Calculated properties

HgZr4N3 (mercury zirconium nitride) (R-3m), (0001) surface plane by DFT-r2SCAN => surface energy σ 1.66 J/m^2
Ni2Pd3 intermetallic (I4/mmm), (105) surface plane by DFT-r2SCAN => surface energy σ 1.67 J/m^2
(211) Ge19Sb4I4 surface (P-43n) by DFT-r2SCAN => surface energy σ 0.62 J/m^2
Mg3VO4 (magnesium vanadium oxide) (P2/c), (10-1) surface plane, outermost layer Mg3VO4, subsurface Mg3VO4 by r2SCAN+U => surface energy σ 1.19 J/m^2
HfCoGe (hafnium cobalt germanide) (Pnma), (112) surface plane by DFT-r2SCAN => surface energy σ 2.05 J/m^2
(210) BeSiP2 surface (Pna21) by DFT-r2SCAN => surface energy σ 1.13 J/m^2
Pb5Bi3 intermetallic (Amm2), (013) surface plane by r2SCAN+rVV10 (remark: perhaps lowered by a distortion) => surface energy σ 0.48 J/m^2
InGaVF6 (indium gallium vanadium fluoride) (P312), (0001) surface plane, outermost layer a half layer of In, subsurface 3 F by r2SCAN+U => surface energy σ 0.11 J/m^2
Zr4RuPd intermetallic (I422), (110) surface plane by DFT-r2SCAN => surface energy σ 1.79 J/m^2
AuAg5 (P4/mmm), (110) surface, 4.1 Å film by PET-OMAD-S (machine-learned potential) => surface energy σ 1.19 J/m^2
PbF3 (Fm-3m), (001) surface, 18.0 Å film by DFT-HSE06 => surface energy σ 0.17 J/m^2
Sr4CuGa3 intermetallic (Pmm2), (001) surface plane by DFT-r2SCAN => surface energy σ 0.39 J/m^2
zinc-blende InP (F-43m), (210) surface by DFT-r2SCAN => surface energy σ 0.93 J/m^2; vs measured: InP (F-43m): surface energy 0.86 J/m² (single crystal, (110) face, indentation bend fracture)
(11-21) Zn6In3GaAl2S15 surface (P31m) by r2SCAN+rVV10 (remark: perhaps lowered by a distortion) => surface energy σ 0.63 J/m^2
(111) Cd2In6Sn2AsP9 surface (C2) by r2SCAN+rVV10 (remark: may be polar) => surface energy σ 0.90 J/m^2
Hf2InC (R3m), (11-20) surface, 9.8 Å film by DFT-HSE06 (remark: doubtful: it includes the strain energy of another functional's geometry) => surface energy σ 2.35 J/m^2